Computed values

1. lutetium nickel silicide LuNiSi2 (space group #63): r2SCAN root mean square Fermi speed 0.68 ×10⁶ m/s, coupling weighted logarithmic mean phonon energy 19 meV, coupling weighted root mean square phonon energy 26 meV, lambda times mean square phonon energy 260 meV², phonon energy below which half of lambda lies 19 meV, highest phonon energy 56 meV
2. PdTeI (space group #131): PBEsol + SOC root mean square Fermi speed 0.69 ×10⁶ m/s, coupling weighted logarithmic mean phonon energy 8.3 meV, coupling weighted root mean square phonon energy 11 meV, lambda times mean square phonon energy 55 meV², phonon energy below which half of lambda lies 8.5 meV, highest phonon energy 26 meV
3. A15 W3Si: r2SCAN root mean square Fermi speed 0.74 ×10⁶ m/s, coupling weighted logarithmic mean phonon energy 18 meV, coupling weighted root mean square phonon energy 21 meV, lambda times mean square phonon energy 200 meV², phonon energy below which half of lambda lies 17 meV, highest phonon energy 41 meV